First-principles data

Within GGA-PBE, In3GaAs4 (R3m) is found to have a conventional cell volume (hexagonal axes) of 676.3 Å³, a number of atoms in the cell of 24 and a volume per atom of 28.18 Å³. rhombohedral VScN2 (R-3m, no. 166) was studied in r²SCAN, where its conventional cell volume (hexagonal axes, 12 atoms) equals 120.0 Å³ and its volume per atom equals 10.00 Å³. rock-salt ZrC (Fm-3m) was studied in r²SCAN, where its conventional cell volume (8 atoms) equals 104.6 Å³. Within r²SCAN, zinc blende SiSn is found to have a conventional cell volume of 217.5 Å³ and a number of atoms in the cell of 8. rock salt ThN (Fm-3m, no. 225) was studied in r²SCAN+rVV10, where its conventional cell volume equals 137.0 Å³ and its number of formula units Z equals 4. B2O3-II was studied in r²SCAN, where its conventional cell volume equals 149.0 Å³, its number of formula units Z equals 4 and its volume per atom equals 7.450 Å³. Within r²SCAN+rVV10, tetragonal Mn3CoSe4 (I-42m, no. 121) is found to have a conventional cell volume (Z = 2) of 377.3 Å³ and a volume per atom of 23.58 Å³. L12 SnPd3 was studied in LDA, where its conventional cell volume (Z = 1) equals 61.22 Å³ and its volume per atom equals 15.30 Å³.